* CoNi₂Si (space group P4/mmm): r2SCAN + spin-orbit coupling orbital magnetic moment of cobalt with spins along c 0.050 μB, nickel orbital moment m_orb for S ∥ a 0.010 μB, cobalt orbital moment m_orb for S ∥ a 0.043 μB